Q: What does SOGGA11 give for Pb₈S₅SeTe₂ (P2/m)?
A: The volume of the unit cell is 448.1 Å³, the number of formula units Z is 1 and the volume per atom is 28.01 Å³.